First-principles data

At the the study of a defect in HSE06 (on r2SCAN's structures) level, substitutional fluorine on the oxygen site (FO) in SrAs₂O₆ (P6₃/mcm) shows a HSE06 defect acceptor level above the VBM of 4.47 eV, a distance of the deepest charge transition level from the closer band edge, calculated with HSE06 of 1.10 eV and an impurity donor depth below the bottom of the conduction band with the HSE06 hybrid functional of 1.10 eV.

According to DFT-r2SCAN, RuNiScP₂ (I4̄m2) has a Drude plasma frequency of 3.73 eV, an rms band velocity at the Fermi level of 3.62 ×10⁵ m/s, a ρλ of 14.4 ×10⁻¹⁶ Ω m², a minimum plasma frequency of 2.79 eV, a maximum plasma frequency of 5.12 eV and a resistivity × MFP along the best axis of 7.91 ×10⁻¹⁶ Ω m².

At the r2SCAN with HSE06 band edges level, interstitial O in ScInO3 (R-3) (in the growth that favours it most) shows a formation energy at the VBM for charge state +2 of 1.30 eV, a formation energy at the VBM for charge state +1 of 1.75 eV, a formation energy at the VBM for charge state 0 of 2.69 eV, a formation energy at the VBM for charge state -1 of 5.88 eV and a formation energy at the VBM for charge state -2 of 8.76 eV.

At the DFT-r2SCAN level, a neutral Sc vacancy in AuCu3-type ScIn3 (Pm-3m) (Sc-rich) shows a defect formation energy without geometry optimisation of 1.70 eV and a total moment difference (final − initial) of 0.0 Bohr magnetons.

At the HSE12s+SOC level, SnPb₄S₃Se₂ (Imm2) ((100)-plane biaxial strain: -3%, cell clamped out of plane) shows a calculated smallest valence-to-conduction band gap at the same k-point of 0.199 eV, an energy relative to the unstrained structure of 13.06 meV per atom and a mean biaxial stress (tension positive) of -3.343 GPa.

At the r2SCAN + spin-orbit coupling level, Pd₂Ni₂Co₃ (C2/m) shows a spin-only magnetisation of 1.10 T.

At the r2SCAN+U level, Mn₂CeGe₄O₁₂ (P4/nbm) shows an average volume of cerium atoms by Bader partitioning of 14.7 Å³, an average volume of manganese atoms by Bader partitioning of 10.6 Å³, an average volume of germanium atoms by Bader partitioning of 7.5 Å³ and an average volume of oxygen atoms by Bader partitioning of 14.4 Å³.

At the r2SCAN+rVV10 shifted to the HSE06 gap level, PmTeCl (P4/nmm) (remark: 4f levels left out) shows a calculated optical absorption onset relative to Eg of 0.34 eV, a lowest photon energy with direct absorption coefficient α_dir ≥ 10 μm⁻¹ of 2.70 eV, a 589 nm absorption coefficient due to k-conserving transitions of 2.8 per μm and an ideal solar cell efficiency η (thickness L = 0.5 μm, direct absorption) of 23.5 %.